Compound; Symmetry; System; Theory; Remark; Result
monoclinic ordered SnSe₀.₅S₀.₅; P2₁/m; -; r2SCAN+rVV10; -; calculated min. direct gap (incl. SOC) 1.20 eV
Sc2ZrN2; R-3m; -; PET-MAD-S 1.6 (machine-learned potential); without LO-TO splitting; highest-frequency Γ mode without LO–TO splitting 477 cm^-1
weberite-type TaLa₃O₇; -; holes in the valence band; HSE06 + SOC; -; "peak relaxation-time-normalized power factor at room temperature 9.4 ×10¹⁰ W/(m K² s); peak relaxation-time-normalized power factor at 600 K 16 ×10¹⁰ W/(m K² s); peak relaxation-time-normalized power factor at 900 K 18 ×10¹⁰ W/(m K² s)"
orthorhombic V₄Y₃LaO₁₆; C222; -; r2SCAN; -; "La 5d electron count per atom (filled states) 1.1; VBM-referenced center of mass of the occupied La 5d partial DOS -2.50 eV; La 4f electron count per atom (filled states) 0.2; VBM-referenced center of mass of the occupied La 4f partial DOS -1.53 eV; Y 4d electron count per atom (filled states) 1.1; VBM-referenced center of mass of the occupied Y 4d partial DOS -2.50 eV"